Computed values

Ti₆NbMo₂ [P-3m1] / DFT-r2SCAN (remark: metallic, and in good metals electrons carry most of the heat) / B/G: 3.75 / longitudinal sound velocity v_L: 5.46 km/s / speed of sound (transverse waves): 2.42 km/s / average speed of sound: 2.73 km/s / θ_D: 318 K / κ_L,min: 0.88 W/(m·K)
P63/mmc Nb4AlC3(0001) on Fm-3m CaF2(110) / r2SCAN+rVV10 (remark: this method failed a lab check: work of separation) / ideal work of separation: 0.70 J/m2